[r2SCAN+U] MnTeO3 (Pnma, no. 62): magnetic moment per formula unit = 0.00 μB
[DFT (r2SCAN)] Ti4Zn3Ga (Pmmm, no. 47): magnetic moment per formula unit = 0.00 μB
[WC] Fe2Co3 (I4/mmm): magnetic moment per formula unit = 9.75 μB
[DFT (r2SCAN)] CsTa3TeSe2S3 (Amm2): magnetic moment per formula unit = 0.00 μB
[DFT (r2SCAN)] TiV3Mn4 (Pmmm, no. 47): magnetic moment per formula unit = 1.41 μB
[DFT (r2SCAN)] CoCdH3 (Pm-3m, no. 221): magnetic moment per formula unit = 0.00 μB
[DFT (r2SCAN)] Nb12In3Sb (Pmmm, no. 47): magnetic moment per formula unit = 1.71 μB
[DFT (r2SCAN)] La2ZnTiO6 (R-3): magnetic moment per formula unit = 0.00 μB
[rVV10] D03 Fe3Ga (Fm-3m): magnetic moment per formula unit = 5.98 μB
[DFT (r2SCAN)] La2SbS5 (Aea2, no. 41): magnetic moment per formula unit = 0.00 μB
[DFT (r2SCAN)] TlUF6 (R-3, no. 148) (remark: another spin order may be lower): magnetic moment per formula unit = 1.00 μB
[DFT (r2SCAN)] V2FePt6 (P-62m, no. 189) (remark: not the ground state): magnetic moment per formula unit = 2.76 μB
[DFT (r2SCAN)] CaAl2P2 (R-3m, no. 166): magnetic moment per formula unit = 0.00 μB
[hybrid DFT (HSE06)] HfCrFeAl (F-43m, no. 216) (remark: doubtful): magnetic moment per formula unit = 3.0 μB
[r2SCAN+rVV10] KNaH2 (I-4m2, no. 119): magnetic moment per formula unit = 0.00 μB
[DFT (r2SCAN)] SrIrGa (P4/nmm, no. 129): magnetic moment per formula unit = 0.00 μB
[r2SCAN+U] MnFeF4 (P2/m, no. 10): magnetic moment per formula unit = 5.00 μB
[optB88-vdW+SOC] CoNi2Ge (P4/mmm, no. 123) (remark: other calculations of this phase find no net moment): magnetic moment per formula unit = 0.98 μB
[DFT (r2SCAN)] PuCo2 (Fd-3m, no. 227) (remark: doubtful: the run may have ended in a false, metastable or unconverged electronic or spin state): magnetic moment per formula unit = 6.72 μB
[DFT (r2SCAN)] YRhSi (Pnma, no. 62): magnetic moment per formula unit = 0.00 μB
[r2SCAN+rVV10] K2FeTcS4 (P4222, no. 93) (remark: the magnetic order is undecided): magnetic moment per formula unit = 1.00 μB
[DFT (r2SCAN)] Y2Be2S (R-3m, no. 166): magnetic moment per formula unit = 0.00 μB
[DFT (r2SCAN)] CeNiPt4 (P-6m2, no. 187): magnetic moment per formula unit = 0.00 μB
[DFT (r2SCAN)] Ba2NdSbO6 (R-3, no. 148) (remark: 4f moments left out): magnetic moment per formula unit = 0.00 μB
[DFT (LDA)] Co4N (P-43m, no. 215) (remark: another spin order may be lower): magnetic moment per formula unit = 4.08 μB
[DFT (r2SCAN)] Co3Ga (Fm-3m): magnetic moment per formula unit = 5.01 μB
[hybrid DFT (HSE06)] NiAg (R-3m, no. 166) (remark: doubtful; another spin order may be lower): magnetic moment per formula unit = 0.85 μB
[DFT (r2SCAN)] Ti2GaSi3 (Amm2, no. 38): magnetic moment per formula unit = 0.00 μB
[DFT (r2SCAN)] Zr5BN4 (R-3m, no. 166): magnetic moment per formula unit = 0.00 μB
[mBEEF] Hf4CrN4 (I4/m, no. 87) (remark: another spin order may be lower): magnetic moment per formula unit = 1.61 μB
[hybrid DFT (HSE06)] CdTe (P63mc, no. 186): magnetic moment per formula unit = 0.00 μB
[DFT (r2SCAN)] Mn3Ni4Cu2Ga3 (Immm, no. 71): magnetic moment per formula unit = 13.21 μB